Computed values

compound & symmetry & theory & result \\
\hline
Ga7Al8BiSb16 & P1, No. 1 & HSEsol & cell volume (Z = 1) 932.8 Å³; volume per atom 29.15 Å³ \\
KAuSe2 & P4/mbm, No. 127 & r²SCAN & unit-cell volume (Z = 2) 223.2 Å³; volume per atom 27.90 Å³ \\